We ran DFT (PBE) on W$_{8}$AlGe in R$\bar{3}$m and found that its E$_{form}$ is 0.09 eV/atom.
When Hf$_{6}$FeTeS in P$\bar{6}$ is calculated with LAK (remark: doubtful: it includes the strain energy of another functional's geometry), the E$_{form}$ is -0.33 eV/atom.
When Sn$_{3}$Si$_{5}$ in P$\bar{4}$3m is calculated with DFT (PBE), the E$_{form}$ is 0.14 eV/atom.
We ran r²SCAN+rVV10 on NaAuBr$_{4}$ in I4/mcm and found that its E$_{form}$ is -0.70 eV/atom.
When Cs$_{3}$TaSe$_{4}$ in Pnma is calculated with hybrid DFT (HSE06), the E$_{form}$ is -1.33 eV/atom.
When LuBiSe in P4/nmm is calculated with r²SCAN+rVV10, the E$_{form}$ is -1.21 eV/atom.
We ran r²SCAN+rVV10 on Rb2Ge2O5 in Cc and found that its E$_{form}$ is -1.94 eV/atom.
We ran DFT (r2SCAN) on BaMo2As2 in Cmcm and found that its E$_{form}$ is -0.43 eV/atom.
When LiNbWO$_{6}$ in P$\bar{4}$2$_{1}$m is calculated with hybrid DFT (HSE06), the E$_{form}$ is -2.41 eV/atom.
When TiSiC$_{2}$ in P3m1 is calculated with DFT (r2SCAN), the E$_{form}$ is -0.26 eV/atom.
When Sn$_{12}$As$_{2}$P$_{7}$ in P$\bar{3}$m1 is calculated with DFT (r2SCAN), the E$_{form}$ is 0.00 eV/atom.
When K$_{2}$HfF$_{6}$ in Cccm is calculated with DFT (r2SCAN), the E$_{form}$ is -3.69 eV/atom.
When Mg$_{2}$ZnAsN in P4/mmm is calculated with DFT (r2SCAN), the E$_{form}$ is -0.58 eV/atom.
When RhHg$_{2}$ in Fm$\bar{3}$m is calculated with DFT (r2SCAN), the E$_{form}$ is 0.18 eV/atom. Measurements on RhHg2 (P4/mmm) find a formation enthalpy of -13.6 kcal/mol (vapour pressure).
We ran DFT (r2SCAN) on Li$_{2}$ZnO$_{2}$ in P2$_{1}$/c and found that its E$_{form}$ is -1.82 eV/atom.
When AgNbCl$_{6}$ in P312 is calculated with r²SCAN+rVV10, the E$_{form}$ is -1.35 eV/atom.
When Gd-124 (Ba$_{2}$GdCu$_{4}$O$_{8}$) is calculated with DFT (r2SCAN), the E$_{form}$ is -1.87 eV/atom.
When Nb$_{3}$S$_{5}$ in Cm is calculated with DFT (PBE), the E$_{form}$ is -1.10 eV/atom.
When Pd$_{2}$AlGe in Fm$\bar{3}$m is calculated with DFT (r2SCAN), the E$_{form}$ is -0.50 eV/atom.
We ran DFT (r2SCAN) on ThPdPb in P-62m and found that its E$_{form}$ is -0.66 eV/atom.
When Na$_{2}$S in Pnma is calculated with DFT (r2SCAN), the E$_{form}$ is -1.24 eV/atom. Measurements on Na2S (cubic, Fm-3m) find a formation enthalpy of -372 kJ/mol (298 K).
When Cs$_{2}$TlInCl$_{6}$ in P2$_{1}$/c is calculated with r²SCAN+rVV10, the E$_{form}$ is -1.83 eV/atom.
When K$_{2}$Al$_{2}$As$_{2}$O$_{7}$ in R$\bar{3}$m is calculated with DFT (r2SCAN), the E$_{form}$ is -2.31 eV/atom.
We ran r²SCAN+U+rVV10 on monoclinic AsBr₅Mn₄ in C2, #5 and found that its E$_{form}$ is -0.89 eV/atom.
We ran PBE+D3(BJ) on a sheet of GaTe and found that its E$_{form}$ is -0.23 eV/atom.
When SbAs in Fm$\bar{3}$m is calculated with DFT (PBE), the E$_{form}$ is 0.06 eV/atom.
We ran r²SCAN+rVV10 on CsAmCl$_{3}$ in P4/mbm and found that its E$_{form}$ is -2.47 eV/atom.
When Li3HgBi2 in P4/mmm is calculated with r²SCAN+rVV10, the E$_{form}$ is -0.39 eV/atom.
We ran PET-OMAD-S (machine-learned potential) on ZrTaCu$_{2}$ in P$\bar{6}$m2 and found that its E$_{form}$ is 0.23 eV/atom.
When CaCu2Sb2 in P-3m1 is calculated with rev-vdW-DF2 (remark: doubtful: it includes the strain energy of another functional's geometry), the E$_{form}$ is -0.30 eV/atom.
When InBi2Te in R-3m is calculated with r²SCAN+rVV10, the E$_{form}$ is 0.01 eV/atom.
We ran DFT (r2SCAN) on B2 ScCd in Pm$\bar{3}$m and found that its E$_{form}$ is -0.33 eV/atom.